formula  symmetry  theory  dip position in the reflection spectrum [nm]  reflectance at the local minimum of the reflection spectrum [%]
Cr₃Mo₂V₄  No. 164  r²SCAN  440  58